| formula | symmetry | system | functional | remark | calculated band-gap energy [eV] |
|---|---|---|---|---|---|
| AuEr$_2$ | No. 62 | - | r²SCAN | 4f levels left out | 0.00 |
| Co$_4$PtW | No. 216 | - | HSE06 | - | 0.00 |
| Fe$_4$GaZn(110) surface | No. 12 | 3.5 Å film | LDA | - | 0.00 |
| MgHg2Zn2Te5 | R3m | on the lattice of CdHg2Zn2Te5 | DD-r2SCANH+SOC | - | 0.87 |
| BiS$_3$Sb | No. 62 | - | HSE06 | - | 1.71 |
| Ba$_2$CuO$_6$U | No. 139 | - | CAM-B3LYP | - | 6.38 |
| C$_{10}$H$_8$N$_2$O$_4$ | No. 15 | - | HSE06 | - | 3.66 |
| MgO$_4$Ru | No. 30 | +1.6% biaxial strain in the (001) plane, other dimensions held | r2SCAN-L | - | 0.00 |